{"compound": "orthorhombic Sr2RhAuIn4", "space_group": "Amm2", "method": "r2SCAN meta-GGA", "permittivity at 633 nm (ε1)": -0.86, "permittivity at 633 nm (ε2)": 16}
{"compound": "orthorhombic Ca3Mg4Au4", "space_group": "Immm", "method": "r2SCAN meta-GGA", "permittivity at 633 nm (ε1)": -15, "permittivity at 633 nm (ε2)": 10}